First-principles data

| compound | symmetry | functional | total magnetization [μB per formula unit] |
|---|---|---|---|
| KCaMnBr5 | C2/c | r2SCAN+U+rVV10 | 0.00 |